compound & space group & method & result \\
\hline
trigonal HfTaC & No. 156 & DFT-r2SCAN & N_5d(E_F) of Hf in states/(eV·Hf atom) 0.88; N_5d(E_F) of Ta in states/(eV·Ta atom) 0.94; N_2p(E_F) of C in states/(eV·C atom) 0.19 \\
monoclinic Sr3Zn3Al & No. 12 & DFT-r2SCAN & N_4d(E_F) of Sr in states/(eV·Sr atom) 0.79; N_3d(E_F) of Zn in states/(eV·Zn atom) 0.008; N_3p(E_F) of Al in states/(eV·Al atom) 0.68 \\
monoclinic Zr4SiSb7 & No. 6 & DFT-r2SCAN & N_4d(E_F) of Zr in states/(eV·Zr atom) 0.35; N_3p(E_F) of Si in states/(eV·Si atom) 0.096; N_5s(E_F) of Sb in states/(eV·Sb atom) 0.023; N_5p(E_F) of Sb in states/(eV·Sb atom) 0.16 \\
orthorhombic PdInSn & No. 69 & DFT-r2SCAN & N_4d(E_F) of Pd in states/(eV·Pd atom) 0.19; N_5s(E_F) of In in states/(eV·In atom) 0.078; N_5p(E_F) of In in states/(eV·In atom) 0.35; N_5s(E_F) of Sn in states/(eV·Sn atom) 0.11; N_5p(E_F) of Sn in states/(eV·Sn atom) 0.34 \\